Simulation summary

- RbPaV2O8 in P-3m1: r2SCAN meta-GGA V-site Vzz -2.64 ×10²¹ V/m², V-site field-gradient asymmetry parameter 0.00, magnitude of the V quadrupole coupling constant 3.32 MHz, highest V NQR frequency 0.711 MHz
- BaGaN in Pmma, no. 51: r²SCAN+rVV10 Ba-site Vzz 1.10 ×10²¹ V/m², Ba-site field-gradient asymmetry parameter 0.75, magnitude of the Ba quadrupole coupling constant 6.27 MHz, highest Ba NQR frequency 3.42 MHz, Ga-site Vzz 14.9 ×10²¹ V/m², Ga-site field-gradient asymmetry parameter 0.18
- CNpO5Rb in Pmn2_1, no. 31: r²SCAN+U Rb-site Vzz -2.59 ×10²¹ V/m², Rb-site field-gradient asymmetry parameter 0.67, magnitude of the Rb quadrupole coupling constant 8.36 MHz, highest Rb NQR frequency 4.48 MHz, C-site Vzz 2.74 ×10²¹ V/m², C-site field-gradient asymmetry parameter 0.01
- Pd4Pt2Sr in I4/mmm, no. 139: r2SCAN meta-GGA Sr-site Vzz 1.52 ×10²¹ V/m², Sr-site field-gradient asymmetry parameter 0.00, magnitude of the Sr quadrupole coupling constant 11.2 MHz, highest Sr NQR frequency 1.87 MHz, Pd-site Vzz 4.16 ×10²¹ V/m², Pd-site field-gradient asymmetry parameter 0.98
- C3In3Sc2Zr4 in C2/c, no. 15: r2SCAN meta-GGA Sc-site Vzz 1.73 ×10²¹ V/m², Sc-site field-gradient asymmetry parameter 0.24, magnitude of the Sc quadrupole coupling constant 9.22 MHz, highest Sc NQR frequency 1.96 MHz
- CrNa3Se6V2 in C2/m, no. 12: r2SCAN meta-GGA Cr-site Vzz 0.85 ×10²¹ V/m², Cr-site field-gradient asymmetry parameter 0.50, magnitude of the Cr quadrupole coupling constant 3.08 MHz, highest Cr NQR frequency 1.61 MHz, V-site Vzz -5.54 ×10²¹ V/m², V-site field-gradient asymmetry parameter 0.90
- InO12P3Ti2 in R-3c, no. 167: r²SCAN+U In-site Vzz -5.39 ×10²¹ V/m², In-site field-gradient asymmetry parameter 0.00, magnitude of the In quadrupole coupling constant 101 MHz, highest In NQR frequency 16.8 MHz, Ti-site Vzz -1.01 ×10²¹ V/m², Ti-site field-gradient asymmetry parameter 0.00
- SrRu2Al9 in P6/mmm: r2SCAN meta-GGA Sr-site Vzz -1.92 ×10²¹ V/m², Sr-site field-gradient asymmetry parameter 0.00, magnitude of the Sr quadrupole coupling constant 14.2 MHz, highest Sr NQR frequency 2.36 MHz, Ru-site Vzz 4.29 ×10²¹ V/m², Ru-site field-gradient asymmetry parameter 0.00
- Bi2Hf4Ir in I4/mcm, no. 140: r2SCAN meta-GGA Hf-site Vzz 17.3 ×10²¹ V/m², magnitude of the Hf quadrupole coupling constant 1410 MHz, highest Hf NQR frequency 302 MHz, Bi-site Vzz 19.4 ×10²¹ V/m²
- Al3NiPd2Sc3 in P-62m, no. 189: r2SCAN meta-GGA Al-site Vzz 0.35 ×10²¹ V/m², Al-site field-gradient asymmetry parameter 0.60, magnitude of the Al quadrupole coupling constant 1.26 MHz, highest Al NQR frequency 0.356 MHz
- Al2Ba2Ge2P in C2/m, no. 12: r2SCAN meta-GGA P-site Vzz 5.14 ×10²¹ V/m², P-site field-gradient asymmetry parameter 0.20
- Br2Ga2I6Pd in C2/m, no. 12: r²SCAN+rVV10 Ga-site Vzz 6.29 ×10²¹ V/m², Ga-site field-gradient asymmetry parameter 0.81, magnitude of the Ga quadrupole coupling constant 26.0 MHz, highest Ga NQR frequency 14.3 MHz, Br-site Vzz 43.9 ×10²¹ V/m², Br-site field-gradient asymmetry parameter 0.02